KBaMnO<sub>4</sub> (Pnma, No. 62) by r²SCAN+U -> vibrational free energy (50 K) 55 meV/atom, vibrational free energy (100 K) 52 meV/atom, vibrational free energy (200 K) 37 meV/atom, vibrational free energy (298 K) 12 meV/atom, vibrational free energy (600 K) -100 meV/atom, vibrational free energy (1000 K) -305 meV/atom
SnZnSeTe (Cm), neutral Te vacancy, 36-atom cell, from the pure elements by r²SCAN+SOC (remark: doubtful: it includes the strain energy of another functional's geometry) -> defect formation energy 1.28 eV
U<sub>2</sub>O<sub>5</sub> (C2/c, No. 15) by r²SCAN+U -> energy above hull 0.0 meV/atom, density 8.19 g/cm³; vs measured: U2O5 (monoclinic): density 10.5 g/cm³
CsRb<sub>3</sub>Cr<sub>2</sub>O<sub>8</sub> (P-3m1, No. 164) by r²SCAN+SOC -> valence spin splitting 0.00 meV, valence spin splitting coefficient α 0.00 eV Å, conduction spin splitting 0.00 meV, conduction spin splitting coefficient α 0.00 eV Å
Ir<sub>4</sub>Al<sub>3</sub>Si (I4/mmm, No. 139) by DFT-r2SCAN -> net moment 0.00 μB/atom
PtZnAl (Cmcm) by DFT-r2SCAN -> nearest neighbours (Zn–Zn) 2.54 Å, nearest neighbours (Pt–Al) 2.61 Å, nearest neighbours (Pt–Zn) 2.61 Å
Pd<sub>2</sub>Bi (Cmc2<sub>1</sub>, No. 36) by DFT-r2SCAN -> states at the Fermi level per eV per atom of its element (Pd 4d) 0.17, states at the Fermi level per eV per atom of its element (Bi 6s) 0.053, states at the Fermi level per eV per atom of its element (Bi 6p) 0.32
cubic TiRu(110) grown on trigonal BaSb<sub>2</sub>O<sub>6</sub>(10-11) by r²SCAN+rVV10 (remark: this method failed a lab check: work of separation) -> work of separation 3.09 J/m²
Sr<sub>4</sub>Cu<sub>6</sub>F<sub>19</sub> (I23, No. 197) by r²SCAN+U -> volume 12.7 Å³/atom
Sc<sub>3</sub>SiC (P4/mbm, No. 127) by DFT-r2SCAN -> interband ε2 (3 eV) 14, interband ε2 (5 eV) 8.0
SrMn<sub>2</sub>Al<sub>9</sub> (P6/mmm, No. 191) by DFT-r2SCAN -> magnetisation 0.19 T, spin polarisation at Fermi level -40 %
Sr<sub>2</sub>YCu<sub>3</sub>O<sub>6</sub> (P4/mmm, No. 123), (101) face, 7.1 Å thin film by DFT-HSE06 -> theoretical band gap 0.00 eV